First-principles data

YTeI (Pmmn); r²SCAN+D4; ΔE for I(s) release 1.72 eV per atom